Simulation summary

crystal	space group	case	theory	remark	result	experiment
MgV2O6	C2/m	neutral Mg interstitial, 27-atom cell	HSE06 hybrid DFT	doubtful: the cell isn't fully relaxed	theoretical largest gap near E_F 2.047 eV; theoretical E_LUMO − E_HOMO 2.047 eV; M_tot per cell 2 Bohr magnetons; maximum atom-resolved spin moment 0.761 Bohr magnetons	-
Ga2SiO5	Cmcm	-	r2SCAN meta-GGA	-	theoretical largest gap near E_F 4.010 eV; theoretical E_LUMO − E_HOMO 4.010 eV	-
TeSe5	C2	-	PBEsol+D3(BJ)	-	theoretical largest gap near E_F 0.263 eV; theoretical E_LUMO − E_HOMO 0.263 eV	-
hafnium dioxide	Pca21	point defect Pb_{Hf}, 12.5% Pb	rev-vdW-DF2	-	theoretical largest gap near E_F 2.475 eV; theoretical E_LUMO − E_HOMO 2.475 eV	undoped HfO2 (phase not stated): band gap = 5.8 eV (approximate value)
Ga5Al2As2Sb5	P1	point defect As_{Sb}× (site 2 of 5), 28-atom cell	HSE06 hybrid DFT	-	theoretical largest gap near E_F 0.772 eV; theoretical E_LUMO − E_HOMO 0.772 eV	-
ZrSiC2	P3m1	-	HSE06 hybrid DFT	-	theoretical largest gap near E_F 1.532 eV; theoretical E_LUMO − E_HOMO 1.532 eV	-
Ba4HfO6	R-3c	point defect Sr_{Ba} (6-fold site), 1 in 16	DD-RSH-CAM	-	theoretical largest gap near E_F 5.848 eV; theoretical E_LUMO − E_HOMO 5.848 eV	-